C6H20N2S6 (space group P2/c) by r²SCAN+rVV10 => energy offset between the first and second valence bands 0.00 eV
barium strontium telluride Ba2SrTe3 (space group P-3m1) by r²SCAN+rVV10 => energy offset between the first and second valence bands 0.00 eV
potassium silver zinc chloride KAg2Zn2Cl7 (space group R32) by r²SCAN+rVV10 => energy offset between the first and second valence bands 0.00 eV
cesium gallium chloride Cs8Ga11Cl (space group R-3c) by r2SCAN => energy offset between the first and second valence bands 0.00 eV
HI (space group C2/c) by r²SCAN+rVV10 => energy offset between the first and second valence bands 0.27 eV
C14H9IN2 (space group P-1) by r²SCAN+rVV10 => energy offset between the first and second valence bands 0.03 eV
Zn4Be3Si3O12S (space group P-43n) by r2SCAN => energy offset between the first and second valence bands 0.00 eV
MgO8S2Sn (space group C2/m) by r2SCAN => energy offset between the first and second valence bands 0.73 eV
NaGa4I5 (space group I4/m) by r²SCAN+rVV10 => energy offset between the first and second valence bands 0.31 eV
cesium holmium thulium selenide Cs3HoTm2Se6 (space group C2/m) by r²SCAN+rVV10 => energy offset between the first and second valence bands 0.00 eV
BS (space group R3m) by r²SCAN+rVV10 => energy offset between the first and second valence bands 1.35 eV
AsLa3O3 (space group C2/m) by r2SCAN => energy offset between the first and second valence bands 0.04 eV
strontium tin bismuth phosphide Sr2SnBiP (space group P2_1/m) by r²SCAN+rVV10 => energy offset between the first and second valence bands 0.37 eV
BCuF4 (space group P2_1/c) by r2SCAN => energy offset between the first and second valence bands 0.00 eV
potassium sodium iridium oxide K2NaIrO6 (space group Fm-3m) by r2SCAN => energy offset between the first and second valence bands 0.00 eV